First-principles data

Ru2O5 [C2/c, no. 15] (bands: r2scan, kelvin: 600) was studied in r2SCAN+DMFT on the frontier bands at 600 K, paramagnetic, where its paramagnet's gap by DMFT on the frontier bands equals 0.0 eV.